DFT results

## ScAlTeO6 in P-31c, tellurium-site antimony
r²SCAN with HSE06 band edges results
remark: further charges may be stable
unpaired electrons (charge 0): 1
unpaired electrons (charge -1): 0.00